Simulation summary

monoclinic TaBiBa2O6, substitutional F on the O site, 8j site at (0.03, 0.27, 0.31), most favorable growth conditions for the defect; r2SCAN with HSE06 band edges (remark: The perfect crystal gains by a distortion that a defect or a carrier set off in another calculation, so it is probably unstable at 0 K, and these numbers are for the undistorted form); charge-state +1 formation energy (E_F at the VB maximum): -0.64 eV; charge-state 0 formation energy (E_F at the VB maximum): 2.18 eV; charge-state -1 formation energy (E_F at the VB maximum): 5.22 eV
rock-salt ScN (space group Fm-3m), substitutional Mg on the Sc site, in the growth limit that most favours this defect; r2SCAN with HSE06 band edges; charge-state 0 formation energy (E_F at the VB maximum): 1.19 eV; charge-state -1 formation energy (E_F at the VB maximum): 1.19 eV
Mo3Bi10O24 (space group C2), native O interstitial, in the growth limit that most favours this defect; r2SCAN with HSE06 band edges (remark: further charges may be stable); charge-state 0 formation energy (E_F at the VB maximum): 2.32 eV; charge-state -2 formation energy (E_F at the VB maximum): 4.45 eV
La2Si2O7 (space group C2/m), substitutional N on the O site, 2c site at fractional coordinates (0, 0, 0.5), growth optimized for forming this defect; r2SCAN with HSE06 band edges; charge-state 0 formation energy (E_F at the VB maximum): 2.19 eV; charge-state -1 formation energy (E_F at the VB maximum): 4.57 eV
Sr2YTaO6 (space group P21/c), Y on Sr's site, in the growth that favours it most; r2SCAN with HSE06 band edges (remark: further charges may be stable); charge-state +1 formation energy (E_F at the VB maximum): -3.61 eV; charge-state 0 formation energy (E_F at the VB maximum): 1.32 eV
zinc-blende Ge0.5Si0.5, substitutional Al on the Ge site, in the growth limit that most favours this defect; r2SCAN with HSE06 band edges; charge-state 0 formation energy (E_F at the VB maximum): 1.04 eV; charge-state -1 formation energy (E_F at the VB maximum): 1.07 eV
barylite-1O (Be2BaSi2O7), substitutional F on the O site, 4b site (0.13, 0.73, 0.86), under growth conditions most favorable to the defect; r2SCAN with HSE06 band edges; charge-state +1 formation energy (E_F at the VB maximum): -3.29 eV; charge-state 0 formation energy (E_F at the VB maximum): 3.10 eV; charge-state -1 formation energy (E_F at the VB maximum): 8.48 eV
Sr3P6O6N8 (space group P-3), substitutional C on the O site, chemical potentials set by the host's decomposition products; r2SCAN with HSE06 band edges; charge-state +2 formation energy (E_F at the VB maximum): 2.22 eV; charge-state +1 formation energy (E_F at the VB maximum): 3.10 eV; charge-state -1 formation energy (E_F at the VB maximum): 7.42 eV; charge-state -2 formation energy (E_F at the VB maximum): 11.01 eV
MgPdPt2O6 (space group Cmmm), Al on Mg's site, in equilibrium with the phases into which the crystal would decompose; r2SCAN with HSE06 band edges (remark: further charges may be stable); charge-state +1 formation energy (E_F at the VB maximum): 1.14 eV
CsHoZnTe3 (space group Cmcm), Ba on Cs's site, in the growth that favours it most; r2SCAN+rVV10 with HSE06 band edges; charge-state +1 formation energy (E_F at the VB maximum): -0.43 eV; charge-state -1 formation energy (E_F at the VB maximum): 3.28 eV
Hg2AsO4F (space group C2/c), O vacancy, 8f site at (0.14, 0.3, 0.36), in equilibrium with the host's decomposition products; r2SCAN with HSE06 band edges (remark: further charges may be stable); charge-state +2 formation energy (E_F at the VB maximum): -1.49 eV; charge-state 0 formation energy (E_F at the VB maximum): 1.21 eV
Ba8Al10O5(BO3)12 (space group P-1), B vacancy, site 2i at 0.07 0.43 0.33, in the growth that favours it most; r2SCAN with HSE06 band edges (remark: further charges may be stable); charge-state +1 formation energy (E_F at the VB maximum): 1.84 eV; charge-state 0 formation energy (E_F at the VB maximum): 4.44 eV; charge-state -1 formation energy (E_F at the VB maximum): 6.89 eV; charge-state -2 formation energy (E_F at the VB maximum): 10.10 eV; charge-state -3 formation energy (E_F at the VB maximum): 13.94 eV
Na2PtSe2 (space group Cmc21), N on Se's site, site 4a at 0 0.05 0.26, in the growth that favours it most; r2SCAN with HSE06 band edges; charge-state +1 formation energy (E_F at the VB maximum): 3.15 eV; charge-state 0 formation energy (E_F at the VB maximum): 3.31 eV; charge-state -1 formation energy (E_F at the VB maximum): 4.77 eV
alpha-Si3N4, Fe interstitial, in the growth limit that most favours this defect; r2SCAN with HSE06 band edges (remark: further charges may be stable); charge-state +3 formation energy (E_F at the VB maximum): -1.31 eV; charge-state +2 formation energy (E_F at the VB maximum): -1.62 eV; charge-state +1 formation energy (E_F at the VB maximum): 0.16 eV; charge-state 0 formation energy (E_F at the VB maximum): 5.01 eV; charge-state -1 formation energy (E_F at the VB maximum): 9.88 eV; charge-state -2 formation energy (E_F at the VB maximum): 14.46 eV
Ga27As26N (space group P1), substitutional O on the As site, Wyckoff position 1a at (0.87, 0.5, 0.22), chemical potentials most favourable to the defect; r2SCAN with HSE06 band edges (remark: further charges may be stable); charge-state +1 formation energy (E_F at the VB maximum): 1.24 eV; charge-state 0 formation energy (E_F at the VB maximum): 2.06 eV; charge-state -1 formation energy (E_F at the VB maximum): 2.84 eV; charge-state -2 formation energy (E_F at the VB maximum): 4.90 eV
CuCaN (space group P42/mmc), substitutional C on the N site, in the growth limit that most favours this defect; r2SCAN with HSE06 band edges; charge-state +1 formation energy (E_F at the VB maximum): 2.09 eV; charge-state -1 formation energy (E_F at the VB maximum): 3.84 eV